Calculated properties

At the a learned potential, harmonic, on a structure that the potential relaxed and DFT didn't level, Ni₃PdSb₃ (R-3m) shows a MLIP ratio of the top to the bottom of the first phonon gap (1 if gapless) of 1.06, an EZP (ML potential) of 27.9 meV atom⁻¹ and a vibrational contribution to the entropy at T = 298 K (ML potential) of 253.4 J/(mol K).
According to harmonic phonons (r2SCAN+rVV10, with PBEsol+U's Born charges), thiospinel Cr₂MgS₄ has an ω_upper/ω_lower of the lowest phonon gap (r2SCAN, 1 if none) of 1.04, a r2SCAN ZPE of 48.5 meV atom⁻¹, a r2SCAN vibrational entropy at 298 K of 161.0 J/(mol K) and a constant-volume heat capacity at 298 K (r2SCAN, harmonic approximation) of 151.9 J/(mol K).
According to r2SCAN, BaCuF₇In (C2/c) has a Cv(50 K) of 58 J/(mol K), a Cv(100 K) of 122 J/(mol K), a Cv(200 K) of 189 J/(mol K), a Cv(298 K) of 217 J/(mol K), a Cv(600 K) of 240 J/(mol K) and a Cv(1000 K) of 246 J/(mol K).
At the r2SCAN+U level, AgF₃Ni (Cmcm) shows a Cv(50 K) of 27.0 J/(mol K), a Cv(100 K) of 60.0 J/(mol K), a Cv(200 K) of 96.5 J/(mol K), a Cv(298 K) of 110.0 J/(mol K), a Cv(600 K) of 120.5 J/(mol K) and a Cv(1000 K) of 123.0 J/(mol K).
According to r2SCAN, NbVP (Pnma) has a vibrational contribution to the entropy at 50 K of 2.7 J/(mol K), a vibrational contribution to the entropy at 100 K of 15.6 J/(mol K), a vibrational contribution to the entropy at 200 K of 45.9 J/(mol K), a vibrational contribution to the entropy at 298 K of 70.2 J/(mol K), a vibrational contribution to the entropy at 600 K of 118.5 J/(mol K) and a vibrational contribution to the entropy at 1000 K of 155.7 J/(mol K).
According to r2SCAN, CoNi4Ir2 (C2/m) has a hull distance of 33 meV atom⁻¹, a crystal binding energy relative to isolated atoms of 5.36 eV per atom, a DOS at EF of 0.87 per eV per atom, a Sommerfeld parameter γ from the bare DOS at EF of 14.42 mJ/(mol K²), a density of 13.59 g cm⁻³ and a formation energy E_f calculated with spin–orbit coupling (SOC) of 0.008 eV per atom.
At the PBEsol+DMFT level, NbSc₂Zn (P4/mmm) (-1.2% biaxial strain in the (100) plane) shows a Sommerfeld coefficient of 9.284 mJ/(mol K²).
According to r2SCAN, AuBa₄Sn (C2/c) has a hull distance of 76 meV atom⁻¹, a crystal binding energy relative to isolated atoms of 3.06 eV per atom, a DOS at EF of 0.69 per eV per atom, a Sommerfeld parameter γ from the bare DOS at EF of 9.78 mJ/(mol K²), a density of 5.27 g cm⁻³ and a formation energy E_f calculated with spin–orbit coupling (SOC) of -0.592 eV per atom.
At the r2SCAN level, AuSnV₆ (Amm2) shows a hull distance of 45 meV atom⁻¹, a crystal binding energy relative to isolated atoms of 4.43 eV per atom, a DOS at EF of 0.63 per eV per atom, a Sommerfeld parameter γ from the bare DOS at EF of 11.92 mJ/(mol K²), a density of 8.49 g cm⁻³ and a formation energy E_f calculated with spin–orbit coupling (SOC) of -0.103 eV per atom.
According to r2SCAN, NNi₂V₄ (Fd-3m) has a hull distance of 0.0 meV atom⁻¹, a crystal binding energy relative to isolated atoms of 5.30 eV per atom, a DOS at EF of 0.63 per eV per atom, a Sommerfeld parameter γ from the bare DOS at EF of 10.36 mJ/(mol K²) and a density of 7.10 g cm⁻³.
According to r2SCAN, IrNiZn₂ (P4/mmm) has a hull distance of 0.0 meV atom⁻¹, a crystal binding energy relative to isolated atoms of 3.94 eV per atom, a DOS at EF of 0.30 per eV per atom, a Sommerfeld parameter γ from the bare DOS at EF of 2.80 mJ/(mol K²), a density of 12.49 g cm⁻³ and a formation energy E_f calculated with spin–orbit coupling (SOC) of -0.246 eV per atom.
According to r2SCAN, InRu₃Ta₂ (P4/mmm) has a hull distance of 33 meV atom⁻¹, a crystal binding energy relative to isolated atoms of 6.60 eV per atom, a DOS at EF of 0.49 per eV per atom, a Sommerfeld parameter γ from the bare DOS at EF of 6.96 mJ/(mol K²), a density of 13.51 g cm⁻³ and a formation energy E_f calculated with spin–orbit coupling (SOC) of -0.405 eV per atom.
At the r2SCAN level, AgAuGaZn (F-43m) shows a hull distance of 96 meV atom⁻¹, a crystal binding energy relative to isolated atoms of 2.72 eV per atom, a DOS at EF of 0.19 per eV per atom, a Sommerfeld parameter γ from the bare DOS at EF of 1.80 mJ/(mol K²), a density of 11.33 g cm⁻³ and a formation energy E_f calculated with spin–orbit coupling (SOC) of -0.075 eV per atom.
At the r2SCAN, quasi-harmonic to first order, at constant pressure, with the electrons' part, if any level, 9R-Si (R-3m) shows a heat capacity at constant pressure at 300 K (r2SCAN) of 19.8 J/(mol K). When Si (Fd-3m) is measured, the heat capacity is 19.7 J/(mol K) (298 K).
According to r2SCAN, Ca₂CoRhSn₄ (Amm2) has a hull distance of 55 meV atom⁻¹, a crystal binding energy relative to isolated atoms of 3.92 eV per atom, a DOS at EF of 0.42 per eV per atom, a Sommerfeld parameter γ from the bare DOS at EF of 7.84 mJ/(mol K²), a density of 6.83 g cm⁻³ and a formation energy E_f calculated with spin–orbit coupling (SOC) of -0.498 eV per atom.
According to r2SCAN+rVV10, non-crystalline H₄₆N₁₄O₁₀Si₃₀ (1.978 g/cc) (remark: a learned potential made the glass) has a vibrational entropy at 300 K of 1.27 k_B per atom and a zero-point energy of 158 meV atom⁻¹.
At the r2SCAN level, Co₂Y₂Zn (Immm) shows a hull distance of 55 meV atom⁻¹, a crystal binding energy relative to isolated atoms of 4.01 eV per atom, a DOS at EF of 0.56 per eV per atom, a Sommerfeld parameter γ from the bare DOS at EF of 6.65 mJ/(mol K²) and a density of 6.44 g cm⁻³.
At the r2SCAN level, HfTeTi₂ (Pnma) shows a hull distance of 40 meV atom⁻¹, a crystal binding energy relative to isolated atoms of 4.91 eV per atom, a DOS at EF of 0.80 per eV per atom, a Sommerfeld parameter γ from the bare DOS at EF of 7.56 mJ/(mol K²), a density of 8.49 g cm⁻³ and a formation energy E_f calculated with spin–orbit coupling (SOC) of -0.402 eV per atom.
At the r2SCAN level, AlMgSi (P4/nmm) shows a hull distance of 104 meV atom⁻¹, a crystal binding energy relative to isolated atoms of 3.32 eV per atom, a DOS at EF of 0.35 per eV per atom, a Sommerfeld parameter γ from the bare DOS at EF of 2.46 mJ/(mol K²) and a density of 2.46 g cm⁻³.
According to r2SCAN, Al₃Au₂Mg₂ (C2/m) has a hull distance of 53 meV atom⁻¹, a crystal binding energy relative to isolated atoms of 3.40 eV per atom, a DOS at EF of 0.29 per eV per atom, a Sommerfeld parameter γ from the bare DOS at EF of 4.76 mJ/(mol K²), a density of 6.86 g cm⁻³ and a formation energy E_f calculated with spin–orbit coupling (SOC) of -0.424 eV per atom.
According to r2SCAN, CrNiIr (P21/m) has a hull distance of 70 meV atom⁻¹, a crystal binding energy relative to isolated atoms of 5.18 eV per atom, a DOS at EF of 0.70 per eV per atom, a Sommerfeld parameter γ from the bare DOS at EF of 4.92 mJ/(mol K²), a density of 13.54 g cm⁻³ and a formation energy E_f calculated with spin–orbit coupling (SOC) of -0.101 eV per atom.
According to r2SCAN, Ba₄Pt (Pm-3m) has a hull distance of 44 meV atom⁻¹, a crystal binding energy relative to isolated atoms of 3.18 eV per atom, a DOS at EF of 0.85 per eV per atom, a Sommerfeld parameter γ from the bare DOS at EF of 10.00 mJ/(mol K²), a density of 4.77 g cm⁻³ and a formation energy E_f calculated with spin–orbit coupling (SOC) of -0.390 eV per atom.
At the PBEsol+DMFT level, the Ga₅NiSc₆ (010) surface (Cmmm) (6.9 Å film) shows a Sommerfeld coefficient of 28.54 mJ/(mol K²).
According to r2SCAN, CuGa₄Rh₃Sr₂ (P-4m2) has a hull distance of 68 meV atom⁻¹, a crystal binding energy relative to isolated atoms of 4.11 eV per atom, a DOS at EF of 0.51 per eV per atom, a Sommerfeld parameter γ from the bare DOS at EF of 12.0 mJ/(mol K²) and a density of 7.25 g cm⁻³.
At the r2SCAN level, GaHfMo (Imma) shows a hull distance of 60 meV atom⁻¹, a crystal binding energy relative to isolated atoms of 5.31 eV per atom, a DOS at EF of 0.62 per eV per atom, a Sommerfeld parameter γ from the bare DOS at EF of 4.38 mJ/(mol K²), a density of 11.05 g cm⁻³ and a formation energy E_f calculated with spin–orbit coupling (SOC) of -0.365 eV per atom.
At the r2SCAN level, Ba₈In₃Pd₂ (C2/m) shows a hull distance of 97 meV atom⁻¹, a crystal binding energy relative to isolated atoms of 2.84 eV per atom, a DOS at EF of 0.77 per eV per atom, a Sommerfeld parameter γ from the bare DOS at EF of 23.5 mJ/(mol K²) and a density of 5.12 g cm⁻³.
At the r2SCAN level, TiV₅W₂ (I4/mmm) shows a hull distance of 38 meV atom⁻¹, a crystal binding energy relative to isolated atoms of 5.51 eV per atom, a DOS at EF of 1.19 per eV per atom, a Sommerfeld parameter γ from the bare DOS at EF of 22.40 mJ/(mol K²), a density of 9.69 g cm⁻³ and a formation energy E_f calculated with spin–orbit coupling (SOC) of -0.007 eV per atom.
According to r2SCAN, NiRuScY (F-43m) has a hull distance of 54 meV atom⁻¹, a crystal binding energy relative to isolated atoms of 5.20 eV per atom, a DOS at EF of 0.34 per eV per atom, a Sommerfeld parameter γ from the bare DOS at EF of 3.16 mJ/(mol K²) and a density of 6.89 g cm⁻³.
According to r2SCAN, BiCSc₂ (P6₃/mmc) has a hull distance of 0.0 meV atom⁻¹, a crystal binding energy relative to isolated atoms of 5.27 eV per atom, a DOS at EF of 0.28 per eV per atom, a Sommerfeld parameter γ from the bare DOS at EF of 2.60 mJ/(mol K²), a density of 6.86 g cm⁻³ and a formation energy E_f calculated with spin–orbit coupling (SOC) of -0.767 eV per atom.
According to PBEsol, harmonic, at constant volume, Ni₄Y₃Zn₂ (Amm2) (element: Zn) has a vibrational heat capacity at 298 K from PBEsol harmonic phonon calculations of 216.0 J/(mol K).
According to r2SCAN+rVV10, BaCaPdAl (R3m) has a hull distance of 110 meV atom⁻¹, a crystal binding energy relative to isolated atoms of 3.60 eV per atom, a DOS at EF of 0.77 per eV per atom, a Sommerfeld parameter γ from the bare DOS at EF of 7.24 mJ/(mol K²) and a density of 3.89 g cm⁻³.
According to r2SCAN, Cu₂Ti (P6/mmm) has a hull distance of 23 meV atom⁻¹, a crystal binding energy relative to isolated atoms of 4.26 eV per atom, a DOS at EF of 0.62 per eV per atom, a Sommerfeld parameter γ from the bare DOS at EF of 4.38 mJ/(mol K²) and a density of 7.46 g cm⁻³.